DFT results

PBEsol run on HfZr3V4Ge4 (space group I4mm) finished: unit cell volume = 392.1 Å³, number of formula units Z = 2
HSE06 run on Ir2Rh4Al3Ga3 (space group Pmmm) finished: unit cell volume = 160.2 Å³, number of atoms in the cell = 12, volume per atom = 13.35 Å³
MACE-MPA-0 (machine-learned potential) run on tetragonal TaSbSe₅ (space group No. 107) finished: unit cell volume = 662.5 Å³, number of atoms in the cell = 14, volume per atom = 47.32 Å³
HSE06 run on rhombohedral KRb₂TiCl₆ (space group No. 148) finished: unit cell volume (hexagonal axes, Z = 3) = 932.6 Å³
MACE-MPA-0 (machine-learned potential) run on rhombohedral Fe₄Ni (space group No. 166) finished: unit cell volume (hexagonal axes, Z = 3) = 176.7 Å³
RPBE run on rhombohedral B₁₃Ge₂ (space group No. 166) finished: unit cell volume (hexagonal axes) = 428.8 Å³, number of formula units Z = 3
r²SCAN+rVV10 run on Sn3Sb4 (space group R-3m) finished: unit cell volume (hexagonal axes) = 1227 Å³, number of atoms in the cell = 42
r2SCAN run on tetragonal Pr₂BC₂ (space group No. 139) finished: unit cell volume = 166.4 Å³, number of formula units Z = 2